Computed values

[r²SCAN] In2MoO3 (space group P1, No. 1): density = 6.87 g/cm³, E_hull (compound itself excluded from the hull) = 63 meV per atom, crystal binding energy relative to isolated atoms = 4.67 eV/atom, Fermi-level density of states = 0.13 per eV per atom
[r²SCAN] GdTaRu2 (space group P4/mmm, No. 123): density = 12.61 g/cm³, E_hull (compound itself excluded from the hull) = -12 meV per atom, crystal binding energy relative to isolated atoms = 6.54 eV/atom, Fermi-level density of states = 0.37 per eV per atom
[r²SCAN] Mn35Co31B20P14 glass (at.%) (remark: a learned potential made the glass): density = 6.69 g/cm³
[r²SCAN] Pb2FeWO6 (space group Fm-3m, No. 225): density = 9.833 g/cm³, mean nearest-neighbour distance = 2.124 Å, cell parameter a = 7.972 Å, mean bond length between the Pb site and its 12 nearest neighbours = 2.819 Å; vs experimental value: a = 8.05 Å
[r2SCAN+rVV10] amorphous Si0.83Zr0.17O1.556N0.296 (remark: a learned potential made the glass): density = 2.851 g/cm³, Young's modulus = 89.194 GPa, mean number of nearest neighbours around a cation = 4.254, avg. bond length = 1.741 Å, energy of formation from the elements = -2.700 eV/atom
[r²SCAN] Hf2NiCu3Ga2 (space group P3m1): density = 10.59 g/cm³, mean nearest-neighbour distance = 2.516 Å, cell parameter a = 4.128 Å, c = 7.923 Å, average distance between Ga and its 6 nearest neighbours = 2.486 Å
[r2SCAN+rVV10] amorphous Si0.61B0.39O0.571N0.822 (remark: a learned potential made the glass): density = 2.419 g/cm³, Young's modulus = 129.451 GPa, mean number of nearest neighbours around a cation = 3.578, avg. bond length = 1.614 Å, energy of formation from the elements = -1.627 eV/atom
[r²SCAN] Ti2Co3Pt3 (space group Pmmm, No. 47): density = 13.28 g/cm³, E_hull (compound itself excluded from the hull) = 6 meV per atom, crystal binding energy relative to isolated atoms = 5.70 eV/atom, Fermi-level density of states = 0.30 per eV per atom
[r²SCAN] TaPt2 (space group Pnma): density = 19.90 g/cm³, crystal binding energy relative to isolated atoms = 7.21 eV/atom, Fermi-level density of states = 0.421 per eV per atom
[GGA-PBEsol] PaH (space group Fm-3m): density = 13.58 g/cm³, E_hull (compound itself excluded from the hull) = 188 meV per atom, Fermi-level density of states = 1.92 per eV per atom
[r²SCAN] Ta6Nb4O7 (space group P4/mmm, No. 123): density = 11.54 g/cm³, E_hull (compound itself excluded from the hull) = 42 meV per atom, crystal binding energy relative to isolated atoms = 7.27 eV/atom, Fermi-level density of states = 0.33 per eV per atom
[r2SCAN+rVV10] InGaP2S8 (space group P222) (remark: elastically unstable): density = 2.58 g/cm³